According to r2SCAN+rVV10, the indium rhodium telluride InRh4Te8 (space group F-43m) has a Vzz(In) of 0.00 ×10²¹ V/m², a Vzz(Rh) of -2.62 ×10²¹ V/m² and a rhodium electric field gradient (EFG) asymmetry parameter of 0.00.
At the DFT (r2SCAN) level, KEuSO4F (space group P-1) shows a Vzz(F) of -2.88 ×10²¹ V/m² and a fluorine electric field gradient (EFG) asymmetry parameter of 0.53.
At the DFT (r2SCAN) level, Ca3Ir2Zn intermetallic (space group R-3c) shows a Vzz(Ca) of 3.14 ×10²¹ V/m², a calcium electric field gradient (EFG) asymmetry parameter of 0.16, a Ca quadrupolar coupling magnitude of 3.10 MHz, a highest ν_NQR(Ca) of 0.663 MHz, a Vzz(Zn) of -10.7 ×10²¹ V/m² and a zinc electric field gradient (EFG) asymmetry parameter of 0.00.
According to DFT (r2SCAN), the zirconium indium boride Zr3InB (space group Pm-3m) has a Vzz(Zr) of -24.9 ×10²¹ V/m², a zirconium electric field gradient (EFG) asymmetry parameter of 0.00, a Zr quadrupolar coupling magnitude of 106 MHz, a highest ν_NQR(Zr) of 31.8 MHz, a Vzz(In) of 0.00 ×10²¹ V/m² and a Vzz(B) of 0.00 ×10²¹ V/m².
At the DFT (r2SCAN) level, LaMn4B4 (space group P2/c) shows a Vzz(La) of 24.0 ×10²¹ V/m², a lanthanum electric field gradient (EFG) asymmetry parameter of 0.15, a La quadrupolar coupling magnitude of 120 MHz and a highest ν_NQR(La) of 25.6 MHz.
According to DFT (r2SCAN), Ta2Rh3 intermetallic (space group Fdd2) has a Vzz(Ta) of 8.95 ×10²¹ V/m², a tantalum electric field gradient (EFG) asymmetry parameter of 0.29, a Ta quadrupolar coupling magnitude of 686 MHz and a highest ν_NQR(Ta) of 146 MHz.
At the DFT (r2SCAN) level, Nb2FeCo3 intermetallic (space group P6_3/mmc) shows a Vzz(Nb) of -0.93 ×10²¹ V/m², a niobium electric field gradient (EFG) asymmetry parameter of 0.46, a Nb quadrupolar coupling magnitude of 7.22 MHz, a highest ν_NQR(Nb) of 1.18 MHz, a Vzz(Fe) of -2.90 ×10²¹ V/m² and an iron electric field gradient (EFG) asymmetry parameter of 0.18.
According to r2SCAN+rVV10, KIrH2Cl8 (space group P-1) has a Vzz(K) of -0.66 ×10²¹ V/m², a potassium electric field gradient (EFG) asymmetry parameter of 0.42, a K quadrupolar coupling magnitude of 0.960 MHz, a highest ν_NQR(K) of 0.494 MHz, a Vzz(H) of 2.05 ×10²¹ V/m² and a hydrogen electric field gradient (EFG) asymmetry parameter of 0.01.
According to DFT (r2SCAN), the calcium zinc silicide Ca2Zn3Si (space group Fmmm) has a Vzz(Si) of 1.56 ×10²¹ V/m² and a silicon electric field gradient (EFG) asymmetry parameter of 0.05.
According to DFT (r2SCAN), Ca2MnPt3Ga4 (space group P-4m2) has a Vzz(Ca) of 1.71 ×10²¹ V/m², a calcium electric field gradient (EFG) asymmetry parameter of 0.28, a Ca quadrupolar coupling magnitude of 1.69 MHz, a highest ν_NQR(Ca) of 0.359 MHz, a Vzz(Mn) of 2.02 ×10²¹ V/m² and a manganese electric field gradient (EFG) asymmetry parameter of 0.11.
According to DFT (r2SCAN), ScHfZr4Si4 (space group P4/m) has a Vzz(Si) of 2.09 ×10²¹ V/m² and a silicon electric field gradient (EFG) asymmetry parameter of 0.00.
According to r2SCAN+rVV10, the potassium lithium ruthenium bromide KLiRuBr6 (space group P312) has a Vzz(K) of -0.96 ×10²¹ V/m², a potassium electric field gradient (EFG) asymmetry parameter of 0.16, a K quadrupolar coupling magnitude of 1.39 MHz, a highest ν_NQR(K) of 0.699 MHz, a Vzz(Li) of 0.02 ×10²¹ V/m² and a lithium electric field gradient (EFG) asymmetry parameter of 0.30.
At the DFT (r2SCAN) level, the calcium palladium indium germanide Ca3PdIn3Ge2 (space group P-62m) shows a Vzz(Ca) of -0.64 ×10²¹ V/m², a calcium electric field gradient (EFG) asymmetry parameter of 0.72, a Ca quadrupolar coupling magnitude of 0.636 MHz, a highest ν_NQR(Ca) of 0.129 MHz, a Vzz(Pd) of 4.10 ×10²¹ V/m² and a palladium electric field gradient (EFG) asymmetry parameter of 0.00.
According to DFT (r2SCAN), NiSc2GeSi (space group C2/m) has a Vzz(Ni) of 2.16 ×10²¹ V/m², a nickel electric field gradient (EFG) asymmetry parameter of 0.73, a Ni quadrupolar coupling magnitude of 8.46 MHz, a highest ν_NQR(Ni) of 4.59 MHz, a Vzz(Ge) of 9.95 ×10²¹ V/m² and a germanium electric field gradient (EFG) asymmetry parameter of 0.43.
According to r2SCAN+U+rVV10, the silver manganese chloride Ag6MnCl12 (space group R-3) has a Vzz(Ag) of -1.75 ×10²¹ V/m², a silver electric field gradient (EFG) asymmetry parameter of 0.69, a Vzz(Mn) of -0.08 ×10²¹ V/m², a manganese electric field gradient (EFG) asymmetry parameter of 0.00, a Mn quadrupolar coupling magnitude of 0.623 MHz and a highest ν_NQR(Mn) of 0.187 MHz.
According to r2SCAN+rVV10, AlFrPo2 (space group C2/c) has a Vzz(Fr) of 8.44 ×10²¹ V/m², a francium electric field gradient (EFG) asymmetry parameter of 0.78, a Vzz(Al) of 0.36 ×10²¹ V/m², an aluminum electric field gradient (EFG) asymmetry parameter of 0.59, an Al quadrupolar coupling magnitude of 1.28 MHz and a highest ν_NQR(Al) of 0.361 MHz.
According to r2SCAN+rVV10, La6PtSb2 (space group P-62m) has a Vzz(Sb) of 0.94 ×10²¹ V/m², a Sb quadrupolar coupling magnitude of 12.4 MHz and a highest ν_NQR(Sb) of 3.46 MHz.
At the DFT (r2SCAN) level, Mg4Ag3Bi intermetallic (space group R-3m) shows a Vzz(Bi) of 27.7 ×10²¹ V/m², a bismuth electric field gradient (EFG) asymmetry parameter of 0.00, a Bi quadrupolar coupling magnitude of 283 MHz and a highest ν_NQR(Bi) of 47.1 MHz.
At the r2SCAN+rVV10 level, ordered VSe0.5S1.5 (space group C2/m) shows a Vzz(Se) of -11.3 ×10²¹ V/m² and a selenium electric field gradient (EFG) asymmetry parameter of 0.81.
According to r2SCAN+rVV10, Pu3Br7F (space group Cm) has a Vzz(F) of -2.98 ×10²¹ V/m² and a fluorine electric field gradient (EFG) asymmetry parameter of 0.01.
At the DFT (r2SCAN) level, the potassium lithium aluminum phosphide K2LiAlP2 (space group Ibam) shows a Vzz(P) of -2.51 ×10²¹ V/m² and a phosphorus electric field gradient (EFG) asymmetry parameter of 0.01.
According to r2SCAN+rVV10, C12H16N4Na (space group C2/c) has a Vzz(Na) of 2.32 ×10²¹ V/m², a sodium electric field gradient (EFG) asymmetry parameter of 0.06, a Na quadrupolar coupling magnitude of 5.84 MHz and a highest ν_NQR(Na) of 2.92 MHz.
According to r2SCAN+rVV10, the cesium holmium zinc selenide CsHoZnSe3 (space group Cmcm) has a Vzz(Cs) of 5.87 ×10²¹ V/m², a cesium electric field gradient (EFG) asymmetry parameter of 0.43, a Cs quadrupolar coupling magnitude of 0.487 MHz, a highest ν_NQR(Cs) of 0.102 MHz, a Vzz(Zn) of -3.73 ×10²¹ V/m² and a zinc electric field gradient (EFG) asymmetry parameter of 0.20.
According to DFT (r2SCAN), ScPd2In2 intermetallic (space group R-3m) has a Vzz(Sc) of 2.76 ×10²¹ V/m², a scandium electric field gradient (EFG) asymmetry parameter of 0.00, a Sc quadrupolar coupling magnitude of 14.7 MHz, a highest ν_NQR(Sc) of 3.14 MHz, a Vzz(Pd) of -2.33 ×10²¹ V/m² and a palladium electric field gradient (EFG) asymmetry parameter of 0.00.